First-principles data

| compound | symmetry | case | functional | result |
|---|---|---|---|---|
| Ag2HgGeTe4 | I-42m | - | r²SCAN+rVV10 | density 6.56 g/cm³; energy above competing phases 12 meV/atom; cohesive energy 2.73 eV/atom |
| RaHN | I4mm | neutral Hᵢ defect, 24-atom supercell, referenced to the pure elements | DFT-PBEsol | formation energy 1.41 eV |
| Ni₄Pd₂Pt | Cmmm | - | DFT-r2SCAN | interband ε2 (3 eV) 11; interband ε2 (5 eV) 5.6 |
| CaZn6Ga6 | Immm | - | DFT-r2SCAN | mean Bader basin volume (Ca) 14.0 Å³; mean Bader basin volume (Zn) 15.3 Å³; mean Bader basin volume (Ga) 18.7 Å³ |